PET-OMat-S (machine-learned potential) run on MnFeSe2 [P-3m1] finished: unit cell volume = 64.77 Å³, number of formula units Z = 1
PBEsol run on KInTe2 [I4/mcm] finished: unit cell volume (Z = 4) = 528.4 Å³
EAM (force field) run on Pt6CoAl2 [Fmmm] finished: unit cell volume = 525.9 Å³, number of atoms in the cell = 36, volume per atom = 14.61 Å³
r²SCAN+U+rVV10 run on LiMn5Br12 [C2/m] finished: unit cell volume = 948.2 Å³, number of atoms in the cell = 36, volume per atom = 26.34 Å³
r²SCAN run on monoclinic KSr2ScSe4 [P2/c] finished: unit cell volume (16 atoms) = 456.0 Å³
r²SCAN run on Nb6AgAu3 [Amm2] finished: unit cell volume (20 atoms) = 353.5 Å³
r²SCAN run on tetragonal AgScS2 [I4_1md] finished: unit cell volume = 314.4 Å³, number of formula units Z = 4
r²SCAN run on cubic CaYIn2 [Fm-3m] finished: unit cell volume = 436.6 Å³, number of formula units Z = 4
PBEsol run on PbZnSSe [P63mc] finished: unit cell volume (Z = 2) = 220.3 Å³
r²SCAN run on tetragonal Ni4Zn3Al [I4/mmm] finished: unit cell volume = 185.9 Å³, number of formula units Z = 2
LDA run on trigonal InMnVF6 [P312] finished: unit cell volume (9 atoms) = 133.6 Å³, volume per atom = 14.84 Å³
r²SCAN+rVV10 run on monoclinic Sn2GeO4 [P2/c] finished: unit cell volume (28 atoms) = 420.3 Å³